Formula  Symmetry  Theory  Result
rhombohedral nickel tellurite  No. 148  r2SCAN+U  unit-cell volume (hexagonal axes) 455.4 Å³; number of atoms in the cell 30
tetragonal PbGeP$_{2}$  No. 122  DFT-r2SCAN  conventional cell volume 382.6 Å³; number of formula units Z 4
tetragonal HfNbPd  No. 129  DFT-PBEsol  cell volume V 105.8 Å³; number of formula units Z 2
TiTaRu2  P4/mmm  DFT-r2SCAN  unit cell volume 60.34 Å³; number of formula units Z 1
orthorhombic Y$_{6}$NiRh$_{5}$  No. 65  DFT-r2SCAN  unit cell volume (Z = 2) 475.7 Å³
trigonal Ni$_{3}$Ga$_{2}$Ge  No. 164  DFT (LDA)  unit cell volume (6 atoms) 70.09 Å³; volume per atom 11.68 Å³
rocksalt tin monoselenide  No. 225  TPSS  cell volume (Z = 4) 219.8 Å³
Ba3Si2As4  C2/c  DFT-HSE06  unit cell volume (36 atoms) 1104 Å³; volume per atom 30.66 Å³
rhombohedral InAl$_{3}$P$_{2}$As$_{2}$  No. 160  DFT-HSE06  unit cell volume (hexagonal axes) 551.1 Å³; number of atoms in the cell 24; volume per atom 22.96 Å³
monoclinic Sn$_{2}$Ge$_{6}$S$_{4}$TeSe$_{3}$  No. 8  PET-OMat-S (machine-learned potential)  conventional cell volume (32 atoms) 777.2 Å³; volume per atom 24.29 Å³
triclinic (PO$_{2}$I$_{2}$)(P$_{2}$I$_{5}$)  No. 1  optB86b-vdW  cell volume (12 atoms) 444.8 Å³
PbSc₃N  Pm3̄m  r2SCAN+rVV10  unit-cell volume (5 atoms) 88.60 Å³
cinnabar CdTe  P3121  DFT (LDA)  unit cell volume 176.9 Å³; number of formula units Z 3
InGa4AlSb6  P3m1  DFT-PBEsol  volume of the conventional unit cell (Z = 1) 355.7 Å³
monoclinic Ca$_{2}$Ge$_{4}$AsP$_{3}$  No. 6  rVV10  unit cell volume 224.1 Å³; number of atoms in the cell 10
orthorhombic Ra$_{2}$Sr(O$_{2}$)$_{3}$  No. 71  DFT-HSE06  volume of the conventional unit cell 300.1 Å³; number of atoms in the cell 18
tetragonal SrRhGa$_{3}$  No. 107  DFT (LDA)  unit cell volume (10 atoms) 191.8 Å³; volume per atom 19.18 Å³
tetragonal YNiP$_{2}$  No. 119  DFT-r2SCAN  volume of the conventional unit cell 132.6 Å³; number of formula units Z 2; volume per atom 16.57 Å³
orthorhombic boron nitride  No. 42  rev-vdW-DF2  cell volume 71.58 Å³; number of atoms in the cell 8
Ir3Ga7  Im-3m  DFT-r2SCAN  cell volume 674.0 Å³; number of atoms in the cell 40
InPuCl5  P1  r2SCAN+U  volume of the unit cell 411.2 Å³; number of formula units Z 2; volume per atom 29.37 Å³
tetragonal Lu$_{2}$CuAl  No. 123  DFT-PBEsol  unit-cell volume (4 atoms) 79.52 Å³
Pb2TiHfO6  Pmm2  PET-OMat-S (machine-learned potential)  unit-cell volume 139.3 Å³; number of atoms in the cell 10
rhombohedral ordered Si$_{2.5}$Ge$_{1.5}$C  No. 160  MACE-MPA-0 (machine-learned potential)  volume of the unit cell (hexagonal axes) 500.8 Å³; number of atoms in the cell 30
hexagonal vanadium phosphide  No. 187  DFT-r2SCAN  unit-cell volume 26.51 Å³; number of atoms in the cell 2
ZrNb2CrN4  Cm  DFT-PBE  unit cell volume 172.7 Å³; number of formula units Z 2
trigonal Rh$_{6}$Hg$_{2}$B  No. 164  DFT-r2SCAN  unit cell volume (9 atoms) 130.0 Å³
orthorhombic MgHf$_{2}$O$_{5}$  No. 63  SevenNet-0 (machine-learned potential)  volume of the unit cell 432.1 Å³; number of atoms in the cell 32
K2CdP2O7  C2/c  DFT-r2SCAN  volume of the conventional unit cell (48 atoms) 665.3 Å³
orthorhombic Nb$_{3}$N$_{4}$  No. 60  DFT-r2SCAN  volume of the conventional unit cell 323.1 Å³; number of atoms in the cell 28; volume per atom 11.54 Å³
rhombohedral KLi$_{2}$Au$_{2}$As$_{2}$  No. 166  DFT-r2SCAN  volume of the conventional unit cell (hexagonal axes, 21 atoms) 440.8 Å³
cubic YAgCuCd  No. 216  WC  unit cell volume 302.7 Å³; number of atoms in the cell 16; volume per atom 18.92 Å³